Computed values

Cu3S2Se (Cmcm) by r2SCAN -> resistivity × MFP, worst axis 156 ×10⁻¹⁶ Ω m²
AgAu2Sr4 (Cm) by r2SCAN -> resistivity × MFP, worst axis 38.5 ×10⁻¹⁶ Ω m²
Y3ZrAl8 (R3m) by r2SCAN -> resistivity × MFP, worst axis 38.9 ×10⁻¹⁶ Ω m²
PtTi5Zn2 (I4/mmm) by r2SCAN -> resistivity × MFP, worst axis 69.8 ×10⁻¹⁶ Ω m²
NiPdY2 (P21/m) by r2SCAN -> resistivity × MFP, worst axis 22.3 ×10⁻¹⁶ Ω m²
Ga3Hf3Pd2Pt (P-6) by r2SCAN -> resistivity × MFP, worst axis 72.0 ×10⁻¹⁶ Ω m²
CuErGe (P63mc) by r2SCAN -> resistivity × MFP, worst axis 134 ×10⁻¹⁶ Ω m²
AgGa3Sc2 (Fmmm) by r2SCAN -> resistivity × MFP, worst axis 27.7 ×10⁻¹⁶ Ω m²
Al2Mg5Zn12 (C2/m) by r2SCAN -> resistivity × MFP, worst axis 15.3 ×10⁻¹⁶ Ω m²
Ga2Mg4Sn3 (P-1) by r2SCAN -> resistivity × MFP, worst axis 16.6 ×10⁻¹⁶ Ω m²
Ni4ScZn8 (I4/mmm) by r2SCAN -> resistivity × MFP, worst axis 14.9 ×10⁻¹⁶ Ω m²
CaP2Ru2 (I4/mmm) by r2SCAN -> resistivity × MFP, worst axis 21.8 ×10⁻¹⁶ Ω m²
AsCTi3 (Cmcm) by r2SCAN -> resistivity × MFP, worst axis 29.2 ×10⁻¹⁶ Ω m²
InIr6Zr5 (Immm) by r2SCAN -> resistivity × MFP, worst axis 27.3 ×10⁻¹⁶ Ω m²
Au3Ba2MgSb4 (P-4m2) by r²SCAN+rVV10 -> resistivity × MFP, worst axis 733 ×10⁻¹⁶ Ω m²
Ge2Pd2Sr (P4/nmm) by r2SCAN -> resistivity × MFP, worst axis 37.3 ×10⁻¹⁶ Ω m²